Simulation summary

BaSrRu2O6 [P3m1]; SevenNet-0 (machine-learned potential); unit-cell volume (10 atoms): 149.7 Å³; volume per atom: 14.97 Å³
Y3CoBi [P2_1/m]; r²SCAN+rVV10; cell volume V (10 atoms): 258.7 Å³
NbVNi2 [Imma]; HSE06; unit cell volume (Z = 4): 208.0 Å³
SnGe3O4 [Pm]; rev-vdW-DF2; conventional cell volume: 133.9 Å³; number of formula units Z: 1
1T-ZrS2; r2SCAN; unit-cell volume: 71.97 Å³; number of atoms in the cell: 3
Ta3NbN4O4 [P1]; r2SCAN; unit cell volume: 128.1 Å³; number of formula units Z: 1
Ca2H3 [P-3m1]; r²SCAN+rVV10; volume of the unit cell (Z = 1): 70.85 Å³
Cu2MnAlTe4 [I-42m]; r²SCAN+rVV10; conventional cell volume (Z = 2): 435.4 Å³; volume per atom: 27.21 Å³
Cs2PtI6 [Fm-3m]; r²SCAN+rVV10; cell volume V (Z = 4): 1464 Å³
ScFeGe [P-62m]; r2SCAN; unit-cell volume (Z = 3): 147.2 Å³
gray antimony (Sb); LDA; unit cell volume (hexagonal axes, 6 atoms): 178.2 Å³
Pb3Sn2SeTe4 [Cm]; PET-OMat-S (machine-learned potential); cell volume V: 666.1 Å³; number of formula units Z: 2; volume per atom: 33.30 Å³
YScAlInN4 [Cm]; LDA; unit cell volume: 181.6 Å³; number of formula units Z: 2; volume per atom: 11.35 Å³
InTe-I; PBEsol; cell volume: 488.4 Å³; number of formula units Z: 8
Nb2SiAs [P6_3/mmc]; MACE-MPA-0 (machine-learned potential); conventional cell volume: 138.7 Å³; number of formula units Z: 2; volume per atom: 17.34 Å³
TlAg2YBr6 [R3]; r²SCAN+rVV10; volume of the unit cell (hexagonal axes, Z = 3): 919.5 Å³; volume per atom: 30.65 Å³
CaLaInSn [F-43m]; PET-OMat-S (machine-learned potential); volume of the conventional unit cell: 475.8 Å³; number of atoms in the cell: 16
GaAl3P4 [P3m1]; HSE06; unit cell volume: 164.0 Å³; number of formula units Z: 1
Ba3As2 [P-3m1]; PET-OMat-S (machine-learned potential); volume of the conventional unit cell (5 atoms): 195.9 Å³
ZrTi2Si2 [P4/mbm]; PET-OMat-S (machine-learned potential); unit-cell volume (10 atoms): 164.0 Å³
MgCd2HgO4 [R3m]; PBEsol; unit cell volume (hexagonal axes, 24 atoms): 366.1 Å³
LaYRu [P-62m]; r2SCAN; conventional cell volume (9 atoms): 230.0 Å³
CdTe [R3m]; HSE06; unit cell volume (hexagonal axes, 30 atoms): 1060 Å³; volume per atom: 35.33 Å³
Ni4CrCl10 [C2/m]; r²SCAN+U+rVV10; unit cell volume: 603.9 Å³; number of formula units Z: 2